formula & space group & system & method & result \\
\hline
TlWBr$_{6}$ & C2/c & - & HSE06 hybrid DFT & computed minimum direct energy gap 1.19 eV \\
CsSi(P$_{2}$O$_{7}$)F & P2$_{1}$ & - & r2SCAN meta-GGA & largest linear electro-optic coefficient 1.73 pm/V; maximum n³r 6.15 pm/V; largest n³r divided by the dielectric constant along the field 1.10 pm/V \\
lithium peroxide (LiO) & P$\bar{6}$m2 & (11$\bar{2}$0) surface plane, 9.3 Å thick layer & r2SCAN meta-GGA & surface EA 2.15 eV \\
CaMn$_{4}$Al$_{8}$ & I4/mmm & double counting: fixed, kelvin: 600 & r2SCAN+DMFT at 600 K with a fixed double counting & magnetic-ion character at the poorer band edge in DMFT, set to 0 if gapless or if a wide band determines the gap 0.00 % \\